Simulation summary

Calculations on BaTeSe (Imm2) with HSE06 + SOC yield a Sc (undoped, 300 K) of -1 μV/K, a Sc (undoped, 600 K) of 5 μV/K and a Sc (undoped, 900 K) of 12 μV/K.
With DFT (r2SCAN), we obtain for a neutral Ga-on-Li antisite (site 1 of 2) in Cs2Li3GaO4 (Ibam) (40-atom cell) a mean outward NN displacement Δr around the defect of 0.202 Å and a greatest distance moved by any host atom of 0.751 Å.
With DFT (r2SCAN), we obtain for a Bi_Ge center in Ba2Ga3Al4Ge (P-4m2) (1 in 4) a lattice parameter a of 4.647 Å, a lattice constant c of 10.76 Å, a mean dopant-site bond length (CN = 4) of 2.844 Å and a relative change in mean atomic volume of 2.087 %.
With DFT (r2SCAN), we obtain for YZrZn4 (Pmmm) a bare Drude plasma energy of 4.23 eV, a smallest principal Drude plasma energy ħω_p of 3.54 eV, a lowest plasmon energy of 14.33 eV, a −Re(ε)/Im(ε) at a wavelength of 633 nm of 0.37, a solar-weighted absorptance of an optically thick sample of 45 % and a visible light transmittance of a 10 nm film of 40 %.
Calculations on BNH5Br (Cmc21) with HSE12 yield a calculated E_gap of 6.86 eV.
Calculations on EuCo4P3 (P4/mmm) (+2% biaxial strain in the (001) plane) with DFT (r2SCAN) yield an electronic DOS in a window of about ±0.2 eV centered on the Fermi energy of 0.518 states/eV per atom, a spin polarization near EF of 19.71 %, a highest spin moment of any atom of 6.780 μB, an E_strained − E_unstrained of 10.52 meV/atom and an average in-plane normal stress (+ tensile, − compressive) of 5.929 GPa.
With MACE-MPA-0 (machine-learned potential), we obtain for Cr6PdPtN2 (Fm-3m) (remark: doubtful: the cell and its end members may not have kept one structure) a mixing energy relative to Cr3PtN and Cr3PdN in the Pm-3m structure of -1.543 meV/atom.
Calculations on LiInGa4Se8 (P-42m) with DFT-PBEsol yield a formation energy per atom of -0.63 eV/atom.
Calculations on Ca2LaAgSe4 (P2/m) with r²SCAN+rVV10 yield a CBM effective mass of 0.53 m0.
Calculations on Li22Cu4O13 (C2/m) with DFT (r2SCAN) yield an atomic volume of 8.7 Å3/atom.
With DFT (r2SCAN), we obtain for Ca2AgRuO6 (R3) an energy above the convex hull of 80 meV/atom, an E_coh of 4.78 eV/atom and a calculated density of 5.10 g/cc.
Calculations on amorphous Ti77Ta13Bi5Ga5 oxide with DFT (r2SCAN) (remark: a learned potential made the glass) yield a DC dielectric constant of 27.099.
Calculations on Ta6Cu8Be15 (Fm-3m) with DFT (r2SCAN) yield a tantalum 5d occupation number per atom of 3.9, a DOS-weighted average of E − EF over occupied Ta 5d states of -2.26 eV, a copper 3d occupation number per atom of 9.6 and a DOS-weighted average of E − EF over occupied Cu 3d states of -3.85 eV.
With DFT (r2SCAN), we obtain for MgSc2HfO6 (R3) a highest polar longitudinal optical phonon frequency of 726 cm^-1.
Calculations on CaLaAuGa (F-43m) with DFT (r2SCAN) yield a DOS at the Fermi level of 0.69 per eV per atom.
With vdW-DF2, we obtain for Ru4C2SSe (P-6m2) a calculated E_gap of 0.00 eV.
With DFT (r2SCAN), we obtain for Ca3MgPd3 (Cmcm) a palladium 4d occupation number per atom of 9.7 and a DOS-weighted average of E − EF over occupied Pd 4d states of -2.98 eV.
Calculations on Na2CoO3 (C2/m) with r²SCAN + SOC yield a magnetic anisotropy energy density of 0.34 MJ/m³ and a magneto-crystalline anisotropy energy E_MCA of 0.13 meV per magnetic atom.
Calculations on Ba5RhIn (C2/c) with DFT (r2SCAN) (remark: elastically unstable) yield a stiffness coefficient c11 of 26.7 GPa, a stiffness coefficient c12 of 8.4 GPa, a stiffness coefficient c13 of 8.5 GPa, a stiffness coefficient c22 of 19.3 GPa, a stiffness coefficient c23 of 9.3 GPa and a stiffness coefficient c33 of 24.2 GPa.
Calculations on Ra2MgBr6 (P21/c) with r²SCAN+rVV10 yield an average QTAIM atomic volume of Ra of 31.1 Å3, an average QTAIM atomic volume of Mg of 5.9 Å3 and an average QTAIM atomic volume of Br of 38.8 Å3.
Calculations on B7NP6 (R3) (on the lattice of B7NAs6) with DFT (r2SCAN) yield a frequency of the lowest Γ-point optical mode (negative values denote imaginary frequencies) of 299.2 cm^-1, an average ε∞ of 8.706, an orientationally averaged refractive index in the long-wavelength limit of 2.951 and a Δn (ne − no) of 0.002.
Calculations on BiCrBPTe6 (P1) with r²SCAN+rVV10 (remark: the magnetic order is undecided) yield a largest atomic magnetic moment of 3.09 μB, a μ_0M_s of 0.12 T and a lowest energy among non-FM spin configurations, referenced to FM of 1 meV per magnetic atom.
Calculations on Sc2GeTe (R3m) with DFT (r2SCAN) yield a ratio of absorption cross-section to particle volume for a small sphere suspended in water at wavelengths of 400 to 700 nm of 13 μm²/μm³ and a ratio of absorption cross-section to particle volume for a small sphere suspended in water at wavelengths of 700 to 1350 nm of 4.8 μm²/μm³.
Calculations on ordered SnSe0.25S0.75 (Pm) (at 300 K) with r²SCAN+rVV10 yield a size of cubic forces relative to harmonic forces in per cent for classical thermal motion of 22, a percent of heat-carrying phonon scattering due to four-phonon processes of 11 and a percentage contribution of tunneling to thermal conductivity of 5.